First-principles data

| crystal | symmetry | case | method | remark | result |
|---|---|---|---|---|---|
| VPt | No. 123 | +3% isotropic strain within the (100) plane | MEAM (force field) | - | ΔE vs. the undeformed cell 39.46 meV per atom; mean in-plane stress (negative in compression) 13.07 GPa |
| CdAt₂ | No. 137 | - | rVV10 | - | highest zone-center phonon frequency of the computed cell 147.2 cm-1 |
| Co₃Ge | No. 221 | - | r2SCAN meta-GGA | - | interband imaginary permittivity ε″ at 3 eV 9.7; interband imaginary permittivity ε″ at 5 eV 11 |
| AcSeF | No. 194 | - | r2SCAN meta-GGA | - | B/G 1.82; longitudinal speed of sound 4.19 km/s; transverse wave speed cT 2.36 km/s; average speed of sound 2.63 km/s; Debye temperature 274 K; glass limit of κ_lat 0.61 W/m-K |
| ZnTe | No. 136 | under +1.5% shear between [110] and [001] | Stillinger-Weber (force field) | - | ΔE vs. the undeformed cell 0.448 meV per atom; τ 0.307 GPa |
| half-Heusler TiIrAs | - | - | r2SCAN meta-GGA | signs depend on the cell's orientation | SHG coefficient d14 -182 pm/V |
| Cs2CO3 | P21/c | - | HSE06 hybrid DFT | - | computed band gap Eg 5.1 eV |
| TeSe5 | C2 | O on Se's site, site 4c at 0.11 0.62 0.82, in the growth that favours it most | r2SCAN+rVV10 with HSE06 band edges | - | defect formation energy ΔHD,q (q = 0, EF = EV) 1.30 eV; defect formation energy ΔHD,q (q = -1, EF = EV) 2.31 eV; defect formation energy ΔHD,q (q = -2, EF = EV) 2.95 eV |
| Mg₃₀NbVO₃₂ | No. 123 | - | r2SCAN+U | - | Mg–O nearest-neighbor distance 2.01 angstrom; V–O nearest-neighbor distance 2.14 angstrom; Nb–O nearest-neighbor distance 2.22 angstrom |
| hydroxylborite (Mg₃(BO₃)(OH)₃) | - | p-type conduction | r2SCAN + SOC | The holes are so heavy that they may hop rather than move in bands, which the calculation assumes | 600 K Seebeck coefficient when doped to 1e+18 carriers per cubic centimeter 906 μV K⁻¹; 600 K Seebeck coefficient when doped to 1e+19 carriers per cubic centimeter 708 μV K⁻¹; 600 K Seebeck coefficient when doped to 1e+20 carriers per cubic centimeter 510 μV K⁻¹; 600 K Seebeck coefficient when doped to 1e+21 carriers per cubic centimeter 309 μV K⁻¹ |
| CoCrF₅ | No. 71 | - | r2SCAN+U | - | average Bader charge of Co 1.59 e; average Bader charge of Cr 2.10 e; average Bader charge of F -0.74 e |
| PrMo₂SbO₉ | No. 15 | - | r2SCAN meta-GGA | - | Sb 5p orbital occupancy per atom 1.5; centroid of the occupied Sb 5p PDOS (E_VBM = 0) -3.11 eV; O 2p orbital occupancy per atom 4.8; centroid of the occupied O 2p PDOS (E_VBM = 0) -2.54 eV |
| Pb₂ZrTiO₆ | No. 160 | Sn substitutional on Ti (Sn_Ti) | DD-RSH-CAM | - | donor level (0/+) above Ev 0.21 eV; donor level (0/+) below Ec 4.15 eV |
| Sn₂PO₄Cl | No. 40 | - | DFT (PBEsol) | - | computed width of the largest electronic gap close to EF 2.496 eV; computed occupied-unoccupied gap 2.496 eV |
| Zr5Zn4Al | P4/mmm | - | r2SCAN meta-GGA | - | reflection dip wavelength λ_dip 700 nm; R at the reflectance dip 52 % |
| Nb₂PdSe₄S₂ | No. 12 | - | r2SCAN+rVV10 | - | mean energy of the filled sulfur 3p states measured from the Fermi level -3.34 eV |